* rock-salt BaS (space group Fm-3m), Eu on Ba's site, in the growth that favours it most: r2SCAN+rVV10 with HSE06 band edges (remark: further charges may be stable) defect formation energy at the valence band maximum (q = +3) -0.14 eV, defect formation energy at the valence band maximum (q = +1) -1.11 eV, defect formation energy at the valence band maximum (q = 0) 0.15 eV
* potassium orthostannate (K4SnO4) (space group P-1), F substitutional on O (F_O), most favourable growth environment for this defect, position 2i, (x, y, z) = (0.03, 0.8, 0.88): r2SCAN with HSE06 band edges (remark: further charges may be stable) defect formation energy at the valence band maximum (q = +1) -1.57 eV, defect formation energy at the valence band maximum (q = 0) 1.62 eV, defect formation energy at the valence band maximum (q = -1) 4.75 eV
* AgZn2InTe4 (space group I-42m), F on Te's site, in the growth that favours it most: r2SCAN+rVV10 with HSE06 band edges defect formation energy at the valence band maximum (q = +1) 1.07 eV, defect formation energy at the valence band maximum (q = 0) 2.16 eV, defect formation energy at the valence band maximum (q = -1) 2.49 eV
* BaZn2(PO4)2 (space group P21/c), Ba vacancy, in the growth that favours it most: r2SCAN with HSE06 band edges (remark: further charges may be stable) defect formation energy at the valence band maximum (q = +2) 4.26 eV, defect formation energy at the valence band maximum (q = -1) 4.70 eV, defect formation energy at the valence band maximum (q = -2) 6.99 eV
* B8 barium oxide, C substitutional on O (C_O), under the most favorable growth conditions for the defect: r2SCAN with HSE06 band edges defect formation energy at the valence band maximum (q = 0) 3.35 eV, defect formation energy at the valence band maximum (q = -1) 6.13 eV, defect formation energy at the valence band maximum (q = -2) 9.62 eV
* Sn7GeO16 (space group Immm), Cl on O's site, site 8l at 0 0.19 0.38, in the growth that favours it most: r2SCAN with HSE06 band edges (remark: further charges may be stable) defect formation energy at the valence band maximum (q = 0) 2.57 eV
* Sc4In2O9 (space group P-3c1), Cr substitutional on Sc (Cr_Sc), 4d position, fractional coordinates 1/3, 2/3, 0.31, growth conditions that best promote this defect: r2SCAN with HSE06 band edges defect formation energy at the valence band maximum (q = +3) -3.98 eV, defect formation energy at the valence band maximum (q = +2) -2.94 eV, defect formation energy at the valence band maximum (q = +1) -1.62 eV, defect formation energy at the valence band maximum (q = 0) 0.23 eV, defect formation energy at the valence band maximum (q = -1) 5.16 eV
* ordered In1.75Ga0.25O3 (space group C2/c), interstitial Ga (Ga_i), under the most favorable growth conditions for the defect: r2SCAN with HSE06 band edges (remark: further charges may be stable) defect formation energy at the valence band maximum (q = +3) -4.05 eV, defect formation energy at the valence band maximum (q = +2) -1.62 eV, defect formation energy at the valence band maximum (q = 0) 3.58 eV
* ZnIn2Te3Se (space group P1), Se vacancy, in the growth that favours it most: r2SCAN+rVV10 with HSE06 band edges (remark: further charges may be stable) defect formation energy at the valence band maximum (q = +2) 1.25 eV, defect formation energy at the valence band maximum (q = +1) 1.78 eV, defect formation energy at the valence band maximum (q = 0) 1.52 eV, defect formation energy at the valence band maximum (q = -1) 3.04 eV, defect formation energy at the valence band maximum (q = -2) 4.40 eV, defect formation energy at the valence band maximum (q = -3) 6.83 eV
* mercury(II) hydroxide nitrate (Hg(NO3)(OH)) (space group P21/c), Ag substitutional on Hg (Ag_Hg), in equilibrium with the competing phases the host would decompose into: r2SCAN+rVV10 with HSE06 band edges defect formation energy at the valence band maximum (q = +1) -0.38 eV, defect formation energy at the valence band maximum (q = 0) 0.52 eV, defect formation energy at the valence band maximum (q = -1) 2.68 eV